{"formula": "triclinic C16H10AgF6N4O2Sb", "sg": "P-1, triclinic", "xc": "r²SCAN+rVV10", "theoretical min. direct gap (incl. SOC) [eV]": 2.86}
{"formula": "orthorhombic intermetallic Pt7Ag3", "sg": "Amm2, orthorhombic", "xc": "r²SCAN", "average Bader volume of Pt [Å^3]": 16.5, "average Bader volume of Ag [Å^3]": 14.0}
{"formula": "monoclinic C4H8BF4LiO", "sg": "P2_1/c, monoclinic", "xc": "r²SCAN+rVV10", "zz component of the Li electric-field-gradient tensor in its principal axis system [×10²¹ V/m²]": -0.114, "η_Q(Li)": 0.34, "unsigned quadrupole coupling constant (QCC) of Li [MHz]": 0.110, "Li NQR frequency ν_NQR (highest line) [MHz]": 0.056, "zz component of the B electric-field-gradient tensor in its principal axis system [×10²¹ V/m²]": -0.51, "η_Q(B)": 0.21}
{"formula": "hexagonal Zn2Cs2AsP", "sg": "P-6m2, hexagonal", "case": "periodic 1/1 multilayer", "xc": "r²SCANh", "theoretical E_g [eV]": 1.06}
{"formula": "orthorhombic GaCaB3O7", "sg": "Cmme, orthorhombic", "xc": "r²SCAN", "theoretical E_g [eV]": 5.45}
{"formula": "tetragonal tantalum niobium tungsten carbide (Ta2NbWC4)", "sg": "P4mm, tetragonal", "xc": "PBEsol", "V/N [Å^3/atom]": 10.8}
{"formula": "monoclinic HfO2", "sg": "P2_1/c, monoclinic", "case": "substitutional Si on the Hf site paired with substitutional W on the Hf site", "xc": "HSE06", "ε(2+/3+) − E_v [eV]": 0.22, "E_c − ε(2+/3+) [eV]": 5.47, "ε(+/2+) − E_v [eV]": 3.16, "E_c − ε(+/2+) [eV]": 2.53, "ε(0/+) − E_v [eV]": 3.85, "donor ionization energy (0/+) [eV]": 1.84}
{"formula": "Y5Si3 on ZnO(000-1)", "xc": "r²SCAN with HSE06 band edges", "remark": "this method failed its lab check", "n-type Schottky barrier [eV]": -0.35, "p-type Schottky barrier [eV]": 2.85}
{"formula": "Cu2ZnSiS4", "sg": "Pc", "case": "N on S's site, site 2a at 0.16 0.17 0.5", "xc": "DD-RSH-CAM", "remark": "further charges may be stable", "acceptor ionization energy (-/0) [eV]": 1.48, "E_c − ε(-/0) [eV]": 2.25}
{"formula": "orthorhombic lanthanum carbide (La2C)", "sg": "Cmce, orthorhombic", "xc": "r²SCAN+rVV10", "CIE 1976 lightness": 74, "redness (a*)": 1, "CIELAB yellow-blue coordinate b*": -3, "CIELAB chroma C*": 3}
{"formula": "tetragonal platinum thallium phosphide (Pt5TlP)", "sg": "P4/mmm, tetragonal", "xc": "r²SCAN", "spectral reflectance R(λ) at 450 nm [%]": 57, "spectral reflectance R(λ) at 550 nm [%]": 58, "spectral reflectance R(λ) at 633 nm [%]": 58, "spectral reflectance R(λ) at 650 nm [%]": 57}
{"formula": "monoclinic strontium cerium technetium oxide (Sr2CeTcO6)", "sg": "P2_1/c, monoclinic", "xc": "r²SCAN", "ΔH_f [eV per atom]": -2.92}
{"formula": "orthorhombic manganese rhodium silicide (MnRhSi)", "sg": "Pnma, orthorhombic", "case": "(210) surface", "xc": "r²SCAN", "work function φ [eV]": 4.77}
{"formula": "trigonal Mn2FeC6N6", "sg": "P-31m, trigonal", "xc": "r²SCAN", "net magnetic moment μ [Bohr magnetons per atom]": 0.00}
{"formula": "Co5Ni4", "sg": "I4/mmm", "xc": "PBEsol+DMFT", "maximum PM-phase persistent d-shell moment [Bohr magnetons]": 0.944, "largest instantaneous d-shell magnetic moment [Bohr magnetons]": 1.651, "quasiparticle mass renormalisation": 2.426}
{"formula": "Rh (001) on an O-terminated PdCoO2 (0001) substrate", "xc": "r²SCAN+rVV10", "separation work [J m⁻²]": 3.19, "effective work of adhesion min(W_sep, 2γ_metal) [J m⁻²]": 3.19, "Young–Dupré contact angle [deg]": 88, "interface spacing [Å]": 1.91}
{"formula": "triclinic lithium manganese oxide (Li13Mn17O40)", "sg": "P-1, triclinic", "xc": "r²SCAN+U", "modulus of rigidity [GPa]": 63, "modulus of elasticity in tension [GPa]": 161}
{"formula": "orthorhombic yttrium gallium tin nitride (Y4GaSnN)", "sg": "Cmcm, orthorhombic", "xc": "r²SCAN", "B_0 [GPa]": 78}
{"formula": "cubic titanium vanadium nitride (Ti7VN8)", "sg": "Fm-3m, cubic", "xc": "r²SCAN", "B_0 [GPa]": 290}
{"formula": "Mg5MnCl12", "sg": "C2/m", "xc": "r²SCAN+U+rVV10 shifted to the HSE06 gap", "refractive index at 589 nm normal to the ab plane": 1.73, "refractive index n_b at 589 nm": 1.76, "index of refraction for a-polarized light (589 nm)": 1.76}
{"formula": "Cs2CdS2", "sg": "Ibam", "case": "-1.6% biaxial strain in the (010) plane", "xc": "r²SCAN", "lowest optical-branch frequency at the BZ center (negative for an imaginary mode) [cm^-1]": 40.31, "direction-averaged optical dielectric constant": 3.796, "zero-frequency electronic refractive index (directional average)": 1.948}
{"formula": "monoclinic potassium beryllium oxide (K4Be3O5)", "sg": "C2/c, monoclinic", "case": "hole carriers", "xc": "r²SCAN + SOC", "remark": "The holes are so heavy that they may hop rather than move in bands, which the calculation assumes", "Seebeck coefficient α for a doping density of 1e+18/cm³ at 300 K [μV K⁻¹]": 781, "Seebeck coefficient α for a doping density of 1e+19/cm³ at 300 K [μV K⁻¹]": 583, "Seebeck coefficient α for a doping density of 1e+20/cm³ at 300 K [μV K⁻¹]": 384, "Seebeck coefficient α for a doping density of 1e+21/cm³ at 300 K [μV K⁻¹]": 187}
{"formula": "tetragonal intermetallic Mg2Ir", "sg": "I4/mmm, tetragonal", "xc": "r²SCAN", "CIE 1976 lightness": 76, "redness (a*)": 1, "CIELAB yellow-blue coordinate b*": 6, "CIELAB chroma C*": 6}
{"formula": "monoclinic C12H16N6O2", "sg": "C2/c, monoclinic", "xc": "r²SCAN+rVV10 shifted to the HSE06 gap", "refractive index n_b at 589 nm": 1.53, "refractive index at 589 nm at 30° to the c axis": 1.79, "refractive index at 589 nm in a direction 11° from the a axis": 2.05}